{"formula": "Sc₂Mn₂Ga₂C", "sg": "C2/m", "case": "at 10 GPa", "xc": "DFT-PBEsol", "unit-cell edge length a [Å]": 10.18, "cell parameter along the b axis [Å]": 3.197, "lattice parameter c [Å]": 6.800, "calculated density [g/cm3]": 6.255, "mean NN distance [Å]": 2.098, "minimum first-shell distance around Mn [Å]": 1.801}
{"formula": "Ca₂Au₇Sn", "sg": "P4̄m2", "xc": "DFT-r2SCAN", "density of states at the Fermi energy including spin-orbit interaction [per eV per atom]": 0.35}
{"formula": "hexagonal La₂O₂S", "case": "metal: Al", "xc": "DFT-r2SCAN", "lower limit of the electrochemical stability window vs. Al [V]": 0.05, "specific capacity for the first step of reduction by aluminum [mAh/g]": 392}
{"formula": "Ce4Mg7Ge6", "sg": "C2/m", "xc": "DFT-r2SCAN", "first-neighbor distance r(Mg–Ge) [Å]": 2.61, "first-neighbor distance r(Ce–Ge) [Å]": 3.12}
{"formula": "AgPdBr₃", "sg": "P1̄", "xc": "r2SCAN+rVV10 shifted to the HSE06 gap", "calculated absorption edge offset above Eg [eV]": 0.09, "photon energy at which the direct absorption coefficient reaches 10 μm⁻¹ [eV]": 2.62, "linear absorption coefficient (direct transitions, 589 nm) [per μm]": 0.00, "photovoltaic efficiency limit of a 0.5 μm film from direct optical transitions [%]": 14.4}
{"formula": "BiFeSbO₆", "sg": "P3̄", "xc": "r2SCAN+U", "magnitude of the Fe spin magnetic moment with spin-orbit coupling [μ_B]": 3.92}
{"formula": "Na2CdSnSe2S2", "sg": "C2", "xc": "DFT-HSE06", "calculated smallest direct gap [eV]": 2.46, "calculated SOC-corrected band gap [eV]": 2.38, "calculated smallest direct gap including spin–orbit coupling (SOC) [eV]": 2.39}
{"formula": "Be₄Sn₄P₄Bi₃Sb", "sg": "P1", "xc": "SCAN+rVV10", "remark": "doubtful: it includes the strain energy of another functional's geometry", "ΔE_mix vs. Cc BeSnPBi and Cc BeSnPSb [meV per atom]": 1.092}